Simulation summary

GaAl3N4 (Pm, no. 6) (biaxially strained by +2% in the (010) plane) was studied in DFT-PBEsol, where its static dielectric constant ε_0 equals 9.4.
Within DFT-PBEsol, ZrTi2C3 (P-3m1, no. 164) is found to have a N(E) within ~0.2 eV of E_F of 0.152 states/eV per atom.